DFT results

Hf7B6CN2 in Cmmm / r²SCAN / D(EF) with spin-orbit interaction 0.26 per eV per atom / binding energy per atom relative to free atoms (SOC included) 7.23 eV per atom
Y6AuTe3S2 in C2/m / r2SCAN+rVV10 / volume-normalised absorption cross-section of a small spherical particle in water over 400–700 nm 23 μm²/μm³ / volume-normalised absorption cross-section of a small spherical particle in water over 700–1350 nm 10 μm²/μm³
NaRu(CO3)2 in R-3 / r²SCAN / average Bader volume of Na 8.0 Å^3 / average Bader volume of Ru 12.1 Å^3 / average Bader volume of C 3.1 Å^3 / average Bader volume of O 13.0 Å^3
Mo5S7SeTe2 in Cm, free-standing 2D crystal, 2-layer slab / SevenNet-l3i5+D3(BJ) (machine-learned potential) / cleavage energy 0.58 J/m2
C6N6O3 in P2_1 / r2SCAN+D3(BJ) / mean atomic volume 12.8 Å³ per atom
CoNi2Zn in Cmmm / r²SCAN / imaginary part of the interband dielectric function at 3 eV 11 / imaginary part of the interband dielectric function at 5 eV 6.8
MnFe2Ni5 in Cmmm / PET-OMat-S (machine-learned potential) / mean atomic volume 11.3 Å³ per atom
Ta14WSn in Cmmm / r²SCAN / CIELAB lightness 76 / CIELAB a* 2 / CIELAB b* (+ yellow, − blue) 4 / chroma in the CIE L*a*b* colour space 5
AlAsO4 (01-12) covered by Ag (110), fit 2 / r2SCAN+rVV10 / shortest nearest-neighbor distance across the interface 2.22 Å / potential step due to the interface dipole -2.70 eV
V6WMo2 in Fmmm / r²SCAN / number of electrons in occupied 3d states per V atom 3.9 / centre of gravity of the occupied V 3d states with respect to the Fermi energy -1.37 eV / number of electrons in occupied 5d states per W atom 5.1 / centre of gravity of the occupied W 5d states with respect to the Fermi energy -2.48 eV / number of electrons in occupied 4d states per Mo atom 5.3 / centre of gravity of the occupied Mo 4d states with respect to the Fermi energy -2.41 eV
YAg4 in I4/m / r²SCAN / average Bader volume of Y 14.9 Å^3 / average Bader volume of Ag 20.4 Å^3
BaAg2GeTe3S in P1, conduction-band electrons / r2SCAN + spin-orbit coupling (remark: The undoped crystal's own electrons and holes change the coefficient by 10 μV/K or more up to 10¹⁹ per cm³ at 600 K and up to 10¹⁹ at 900 K, and the second set's often at heavier doping and lower temperature too. Those values hang on the gap, and on giving electrons and holes the same relaxation time. r2SCAN usually makes a gap too narrow. HSE06 gives these bands a gap of 0.65 eV) / Seebeck coefficient α for a doping density of 1e+18/cm³ at 300 K -394 μV/K / Seebeck coefficient α for a doping density of 1e+19/cm³ at 300 K -207 μV/K / Seebeck coefficient α for a doping density of 1e+20/cm³ at 300 K -63 μV/K / Seebeck coefficient α for a doping density of 1e+21/cm³ at 300 K -33 μV/K